Calculated properties

BiAs in Fm-3m
functional: r2SCAN+rVV10
Bi 6s PDOS at EF (states/eV/Bi atom): 0.004
Bi 6p PDOS at EF (states/eV/Bi atom): 0.043
As 4s PDOS at EF (states/eV/As atom): 0.002
As 4p PDOS at EF (states/eV/As atom): 0.023